DFT results

- Al3Dy2Si2 (space group C2/m, #12): r2SCAN meta-GGA mean ε2 over 800–2500 nm (interband only, no Drude term) 31
- Ni2FeTi (space group P4/mmm, #123): r2SCAN meta-GGA mean ε2 over 800–2500 nm (interband only, no Drude term) 31
- Pd2Ba3Sb3 (space group Cmcm, #63): r2SCAN+rVV10 mean ε2 over 800–2500 nm (interband only, no Drude term) 13
- PdNi7 (space group P-6m2, #187): r2SCAN meta-GGA mean ε2 over 800–2500 nm (interband only, no Drude term) 37
- BaZrBi2 (space group R-3m): r2SCAN+rVV10 mean ε2 over 800–2500 nm (interband only, no Drude term) 19
- Ni2YSb (space group P6_3/mmc, #194): r2SCAN meta-GGA mean ε2 over 800–2500 nm (interband only, no Drude term) 26
- IrRhTe4 (space group P2/m, #10): r2SCAN+rVV10 mean ε2 over 800–2500 nm (interband only, no Drude term) 22
- PdAsSe (space group P2_1/c, #14): r2SCAN meta-GGA mean ε2 over 800–2500 nm (interband only, no Drude term) 28
- AgCu3 (space group C2/m, #12): r2SCAN meta-GGA mean ε2 over 800–2500 nm (interband only, no Drude term) 2.5
- Ru2EuGeAs (space group I4mm, #107): r2SCAN meta-GGA mean ε2 over 800–2500 nm (interband only, no Drude term) 21
- SnTiAs (space group P4/nmm, #129): r2SCAN meta-GGA mean ε2 over 800–2500 nm (interband only, no Drude term) 24
- NiLaGeSi2 (space group I4mm, #107): r2SCAN meta-GGA mean ε2 over 800–2500 nm (interband only, no Drude term) 36
- ZnPt3La2Si4 (space group P-4m2, #115): r2SCAN meta-GGA mean ε2 over 800–2500 nm (interband only, no Drude term) 24
- Ta3CSe3 (space group R-3, #148): r2SCAN+rVV10 mean ε2 over 800–2500 nm (interband only, no Drude term) 18
- AlGaMn4C2 (space group P-6m2, #187): r2SCAN meta-GGA mean ε2 over 800–2500 nm (interband only, no Drude term) 29
- GaRhSc (space group Pnma, #62): r2SCAN meta-GGA mean ε2 over 800–2500 nm (interband only, no Drude term) 31
- PdIrBa2N (space group P4/mmm, #123): r2SCAN+rVV10 mean ε2 over 800–2500 nm (interband only, no Drude term) 11
- Cu3Pd2 (space group C2/m, #12): r2SCAN meta-GGA mean ε2 over 800–2500 nm (interband only, no Drude term) 30
- Cu2Pd7Ba3 (space group R-3m, #166): r2SCAN meta-GGA mean ε2 over 800–2500 nm (interband only, no Drude term) 20
- AlNi2Si (space group P2_1, #4): r2SCAN meta-GGA mean ε2 over 800–2500 nm (interband only, no Drude term) 18
- SnNb14Ti (space group P4/mmm, #123): r2SCAN meta-GGA mean ε2 over 800–2500 nm (interband only, no Drude term) 55
- Y8Si3PS4 (space group R-3m): r2SCAN meta-GGA mean ε2 over 800–2500 nm (interband only, no Drude term) 8.7
- ZrPd7Sn2 (space group I4/mmm): r2SCAN meta-GGA mean ε2 over 800–2500 nm (interband only, no Drude term) 24
- AlGa3Sr3 (space group C2/m, #12): r2SCAN meta-GGA mean ε2 over 800–2500 nm (interband only, no Drude term) 24